DFT results

r2SCAN+U+rVV10 gives Ni5Te4O12Cl2 (C2/c) a ΔE_hull of 11 meV atom⁻¹, a ρ_calc of 5.28 g cm⁻³ and a ΔEf with SOC of -1.172 eV per atom. DFT-r2SCAN gives Ba3GeO5 (R3m) a ΔE_hull of 51 meV atom⁻¹, an E_coh of 5.38 eV per atom and a ρ_calc of 5.39 g cm⁻³. When Ba3GeO5 (tetragonal) is measured, the density is 5.79 g/cm³. r2SCAN+U gives Cu3Pb2B4O11 (P2/c) a ΔE_hull of 7 meV atom⁻¹, a ρ_calc of 5.80 g cm⁻³ and a ΔEf with SOC of -1.853 eV per atom. r2SCAN+rVV10 gives NpRbTeSe (R3m) a ΔE_hull of 28 meV atom⁻¹, an E_coh of 4.32 eV per atom, a ρ_calc of 6.19 g cm⁻³ and a ΔEf with SOC of -1.530 eV per atom. r2SCAN+U predicts that Co4YBaO7 (Cc) has a ΔE_hull of 6 meV atom⁻¹ and a ρ_calc of 5.38 g cm⁻³. DFT-r2SCAN gives RaSeF6 (R-3m) a ΔE_hull of 31 meV atom⁻¹, an E_coh of 3.81 eV per atom, a ρ_calc of 5.54 g cm⁻³ and a ΔEf with SOC of -2.651 eV per atom. r2SCAN+rVV10 gives Li3CmTe3 (R-3) a ΔE_hull of 25 meV atom⁻¹, an E_coh of 3.66 eV per atom, a ρ_calc of 5.50 g cm⁻³, a total magnetic moment of 0.00 μB per formula unit and a ΔEf with SOC of -1.283 eV per atom. r2SCAN+rVV10 predicts that UBi3Rb3Te8 (R-3m) has a ΔE_hull of 27 meV atom⁻¹, an E_coh of 3.17 eV per atom, a ρ_calc of 5.88 g cm⁻³ and a ΔEf with SOC of -0.711 eV per atom. r2SCAN+rVV10 gives C16H18 (C2/c) a ΔE_hull of 120 meV atom⁻¹, an E_coh of 4.92 eV per atom and a ρ_calc of 1.29 g cm⁻³. r2SCAN+rVV10 gives C10H16N6O4S (P-1) a ΔE_hull of 116 meV atom⁻¹, an E_coh of 4.64 eV per atom and a ρ_calc of 1.61 g cm⁻³. r2SCAN+U+rVV10 predicts that MnCa2Br6 (C2/m) has a ΔE_hull of 13 meV atom⁻¹ and a ρ_calc of 3.72 g cm⁻³. r2SCAN+rVV10 gives Rb2OsOCl5 (I4mm) a ΔE_hull of 40 meV atom⁻¹, an E_coh of 3.68 eV per atom, a ρ_calc of 3.99 g cm⁻³ and a ΔEf with SOC of -1.503 eV per atom. DFT-r2SCAN gives Ti2AcNaO6 (Imm2) a ΔE_hull of 14 meV atom⁻¹, an E_coh of 6.42 eV per atom, a ρ_calc of 6.16 g cm⁻³ and a ΔEf with SOC of -3.313 eV per atom. DFT-r2SCAN gives GaCaLiN2 (P21/c) a ΔE_hull of 0.0 meV atom⁻¹, an E_coh of 4.08 eV per atom and a ρ_calc of 4.10 g cm⁻³. In the lab, GaCaLiN2 (monoclinic) shows a density of 4.042 g/cm³ (173 K, calculated from X-ray cell). r2SCAN+rVV10 gives C16H28CuN2O10S4 (P-1) a ΔE_hull of 136 meV atom⁻¹, an E_coh of 4.46 eV per atom and a ρ_calc of 1.75 g cm⁻³. r2SCAN+rVV10 predicts that C15H15FN2OS (Cc) has a ΔE_hull of 192 meV atom⁻¹, an E_coh of 4.94 eV per atom and a ρ_calc of 1.52 g cm⁻³.